DFT results

Neutral N in an interstitial position in NbIrCo₄ (F-43m) (24 atoms/cell) was studied in r2SCAN+rVV10, where its D(E) averaged from about 0.4 eV below to about 0.4 eV above EF equals 0.871 states/eV per atom, its spin polarisation in the vicinity of the Fermi level equals -51.04 %, its total spin moment ms of the cell equals 27.95 μB and its highest spin moment of any atom equals 1.933 μB. HfTi5Mo2Ga4 (C2/m) (+2.4% biaxial strain in the (001) plane, other dimensions held) was studied in r2SCAN, where its D(E) averaged from about 0.4 eV below to about 0.4 eV above EF equals 0.554 states/eV per atom, its elastic strain energy equals 18.45 meV/atom and its mean in-plane normal stress in the tension-positive convention equals 7.259 GPa. Within SCAN+rVV10, Mg₄In₂N (I4₁/amd) is found to have a D(E) averaged from about 0.4 eV below to about 0.4 eV above EF of 0.163 states/eV per atom. Within HSEsol, MgLaRu2Ge2 (P4mm) is found to have a D(E) averaged from about 0.4 eV below to about 0.4 eV above EF of 0.311 states/eV per atom. Within r2SCAN+rVV10, a B atom occupying a C lattice site (site 1 of 3) in Y₄C₅ (Pbam) (substituted fraction x = 1/20) (remark: doubtful: the cells may differ in a second way, such as a distortion that only some of them made, so their differences needn't come from the stated change) is found to have a D(E) averaged from about 0.4 eV below to about 0.4 eV above EF of 0.331 states/eV per atom. Within HISS, a P atom occupying an As lattice site in La₄SnAsS₂ (P2/m) (substituted fraction x = 1/4) is found to have a D(E) averaged from about 0.4 eV below to about 0.4 eV above EF of 0.243 states/eV per atom. A neutral Au-on-Nb antisite in NbAu2 (I4/mmm) (27-atom cell) was studied in HISS, where its D(E) averaged from about 0.4 eV below to about 0.4 eV above EF equals 0.502 states/eV per atom. Sn substituting for Ir in B2 IrAl (Pm-3m) (1 in 16) was studied in r2SCAN+rVV10, where its D(E) averaged from about 0.4 eV below to about 0.4 eV above EF equals 0.370 states/eV per atom. Within optB86b-vdW, a Na atom occupying a Si lattice site in dizirconium silicide (I4/mcm) (substituted fraction x = 1/8) is found to have a D(E) averaged from about 0.4 eV below to about 0.4 eV above EF of 0.689 states/eV per atom. Within LDA, ordered Ta₀.₅Nb₀.₅SiP (P4mm) is found to have a D(E) averaged from about 0.4 eV below to about 0.4 eV above EF of 0.234 states/eV per atom. ScTiP (P4/nmm) was studied in HSEsol, where its D(E) averaged from about 0.4 eV below to about 0.4 eV above EF equals 0.563 states/eV per atom. Within r2SCAN, Ge2Si3C5 (Imm2) is found to have a D(E) averaged from about 0.4 eV below to about 0.4 eV above EF of 0.116 states/eV per atom. A Cl atom occupying a Te lattice site in Y₆RhTe₂ (P31m) (substituted fraction x = 1/6) was studied in r2SCAN+SOC (remark: doubtful: the cells may differ in a second way, such as a distortion that only some of them made, so their differences needn't come from the stated change), where its D(E) averaged from about 0.4 eV below to about 0.4 eV above EF equals 0.881 states/eV per atom. Within r2SCAN, Nb2IrAl3 (P63/mmc) is found to have a D(E) averaged from about 0.4 eV below to about 0.4 eV above EF of 0.510 states/eV per atom. Mg₂GdAg (I4/mmm) (under an applied pressure of 4.5 GPa) was studied in vdW-DF2, where its D(E) averaged from about 0.4 eV below to about 0.4 eV above EF equals 1.420 states/eV per atom and its highest spin moment of any atom equals 6.853 μB. Pt2AuCu2 (C2/m) was studied in r2SCAN, where its D(E) averaged from about 0.4 eV below to about 0.4 eV above EF equals 0.601 states/eV per atom and its maximum phonon frequency at Γ (simulation cell) equals 192.8 cm-1. Ta substituting for Ti in ZrTi2Pt9 (P4/mmm) (1 in 4) was studied in r2SCAN (remark: doubtful: the average over energy may be far from the value at the Fermi level itself, and can even change the other way), where its D(E) averaged from about 0.4 eV below to about 0.4 eV above EF equals 0.715 states/eV per atom. Within r2SCAN, a neutral Y vacancy defect (next to 3 Se and 3 Te) in Y₈PTe₄Se₃ (R-3m) (32 atoms/cell) is found to have a D(E) averaged from about 0.4 eV below to about 0.4 eV above EF of 0.391 states/eV per atom. A Li atom occupying a Zn lattice site in Ca₃Cu₂Zn₂Sb₄ (P-3m1) (substituted fraction x = 1/6) was studied in r2SCAN, where its D(E) averaged from about 0.4 eV below to about 0.4 eV above EF equals 0.140 states/eV per atom. Within HLE17, Y₂PtAl (Amm2) is found to have a D(E) averaged from about 0.4 eV below to about 0.4 eV above EF of 0.973 states/eV per atom. In₃N₂ (C2/m) was studied in SCAN+rVV10, where its D(E) averaged from about 0.4 eV below to about 0.4 eV above EF equals 0.118 states/eV per atom. Within HSE06, a neutral Ga vacancy in Hf4ZnGaN2 (P-6m2) (32-atom cell) is found to have a D(E) averaged from about 0.4 eV below to about 0.4 eV above EF of 0.342 states/eV per atom. Mg₄RhNi (I422) was studied in LDA (VWN), where its D(E) averaged from about 0.4 eV below to about 0.4 eV above EF equals 0.466 states/eV per atom. Within PBEsol, ordered LaPtSi₁.₅Ge₀.₅ (Amm2) is found to have a D(E) averaged from about 0.4 eV below to about 0.4 eV above EF of 0.358 states/eV per atom, a modulus of rigidity (Hill average) of 60.67 GPa, an aggregate Young's modulus Y (VRH) of 156.3 GPa, a maximum phonon frequency at Γ (simulation cell) of 344.6 cm-1, an enthalpy of mixing ΔH_mix from the Cmcm end members LaPtGe₂ and LaPtSi₂ of -22.61 meV/atom and a Hill-averaged Poisson ratio of 0.288. Within r2SCAN, P substituting for Se in Sc3Bi2Se (C2/m) (1 in 6) is found to have a D(E) averaged from about 0.4 eV below to about 0.4 eV above EF of 0.412 states/eV per atom. damiaoite (PtIn₂) was studied in MS-PBEl (remark: doubtful), where its D(E) averaged from about 0.4 eV below to about 0.4 eV above EF equals 0.338 states/eV per atom. Within PBEsol, CaCu2GaGe (Imm2) is found to have a D(E) averaged from about 0.4 eV below to about 0.4 eV above EF of 0.380 states/eV per atom. Within rev-vdW-DF2, TaPbC₂ (P3m1) is found to have a D(E) averaged from about 0.4 eV below to about 0.4 eV above EF of 0.353 states/eV per atom. Within r2SCAN-L, BaPt₄Ge₁₂ (Im-3) is found to have a D(E) averaged from about 0.4 eV below to about 0.4 eV above EF of 0.497 states/eV per atom. Neutral antisite Ga on the Cr sublattice in chromium gallium carbide (R-3m) (28 atoms/cell) was studied in r2SCAN (remark: doubtful), where its D(E) averaged from about 0.4 eV below to about 0.4 eV above EF equals 0.563 states/eV per atom, its spin polarisation in the vicinity of the Fermi level equals 26.31 %, its total spin moment ms of the cell equals 12.47 μB and its highest spin moment of any atom equals 2.051 μB. A Zn atom occupying an In lattice site in In₂CuMnS₄ (I-42m) (substituted fraction x = 1/8) was studied in r2SCAN (remark: doubtful: the cells may differ in a second way, such as a distortion that only some of them made, so their differences needn't come from the stated change), where its D(E) averaged from about 0.4 eV below to about 0.4 eV above EF equals 0.209 states/eV per atom, its spin polarisation in the vicinity of the Fermi level equals -28.24 % and its total spin moment ms of the cell equals 19.3 μB. Within PBEsol, Ta2V2WRu (P4mm) is found to have a D(E) averaged from about 0.4 eV below to about 0.4 eV above EF of 0.673 states/eV per atom, a maximum phonon frequency at Γ (simulation cell) of 307.4 cm-1 and an enthalpy of mixing ΔH_mix from the P4/mmm end members Ta₄WRu and V₄WRu of 27.53 meV/atom.